Q: What does DFT (r2SCAN) give for tetragonal ZnBa$_{2}$Se$_{2}$F$_{2}$ (space group P$\bar{4}$m2, tetragonal) (at 300 kelvin)?
A: The median mean free path of heat-carrying phonons is 15 nm, the median group velocity v$_{g}$ of the heat carriers is 1.8 km s⁻¹ and the median phonon lifetime (heat-carrying modes) is 8.8 ps.

Task: estimate the r2SCAN+rVV10 result for β-MgCl2 (space group P-3m1) (at 600 K).
Answer: κ$_{lat}$ 3.5 W m⁻¹ K⁻¹, lattice thermal conductivity without isotope scattering 3.5 W m⁻¹ K⁻¹, lattice thermal conductivity of a polycrystal with 100 nm grains 3.0 W m⁻¹ K⁻¹, lattice thermal diffusivity (D$_{lat}$) 1.9 mm²/s, volumetric heat capacity at constant volume 1.83 MJ/(m³ K) and heat-capacity-weighted phonon–phonon linewidth in per cent of frequency 5.2

Q: What does hybrid DFT (HSE06) give for tetragonal SnLaSe (space group I4/mmm, tetragonal) (remark: doubtful: it includes the strain energy of another functional's geometry)?
A: The formation energy from the elements is -1.50 eV atom⁻¹.

Q: What does DFT (r2SCAN) give for ScTaO4 (space group C2/c) (-3.6% biaxial strain in the (001) plane, other dimensions held) (remark: without LO-TO splitting)?
A: The ω$_{max}$(Γ) is 875 cm^-1.

Task: estimate the DFT (r2SCAN) result for trigonal Al$_{13}$Ca$_{7}$ (space group P$\bar{3}$m1, trigonal).
Answer: partial DOS of Ca 3d states at E$_{F}$ per eV and Ca atom 0.43 and partial DOS of Al 3p states at E$_{F}$ per eV and Al atom 0.34

Task: estimate the hybrid DFT (HSE06) result for ScNi4Al (space group Cmmm).
Answer: frequency of the lowest Γ-point optical mode (negative values denote imaginary frequencies) 88.53 cm^-1

Task: estimate the DFT (r2SCAN) result for cubic IrGe$_{2}$ (space group Fm$\bar{3}$m, cubic).
Answer: electronic density of states N(E$_{F}$) with SO coupling 0.40 per eV per atom

Task: estimate the DFT (r2SCAN) result for SrZn2Ga2 (space group I4/mmm).
Answer: interband contribution to ε$_{2}$ at 0.5 eV 33, interband contribution to ε$_{2}$ at 0.75 eV 20, interband contribution to ε$_{2}$ at 1 eV 13, interband contribution to ε$_{2}$ at 1.25 eV 13, interband contribution to ε$_{2}$ at 1.5 eV 14 and interband contribution to ε$_{2}$ at 2 eV 12

Q: What does r2SCAN+rVV10 with HSE06 band edges give for the hexagonal MoSe$_{2}$(0001)/orthorhombic InVO$_{4}$(010) heterointerface?
A: The valence band offset ΔE$_{v}$ (positive if lower in InVO$_{4}$) is 4.00 eV and the conduction band offset ΔE$_{c}$ (positive if lower in InVO$_{4}$) is 0.753 eV.

Q: What does r2SCAN+rVV10 shifted to the HSE06 gap give for tetragonal KRbBr$_{2}$ (space group P4/mmm, tetragonal)?
A: The long-wavelength index of refraction is 1.60, the ion-clamped dielectric constant is 2.57, the n at 589 nm is 1.63, the static electronic birefringence is 0.000, the birefringence Δn at 589 nm is 0.000 and the Abbe number V$_{d}$ is 38.

Q: What does r2SCAN+SOC give for rhombohedral W$_{3}$C$_{2}$ (space group R$\bar{3}$c, rhombohedral)?
A: The formation energy from the elements is 0.08 eV atom⁻¹.

Task: estimate the r2SCAN+rVV10 result for C18H34CoN4O14 (space group P-1).
Answer: closest H–O contact distance 0.98 Å, closest N–H contact distance 1.02 Å, closest H–C contact distance 1.08 Å, closest C–O contact distance 1.26 Å, closest N–C contact distance 1.33 Å and NN C–C separation 1.36 Å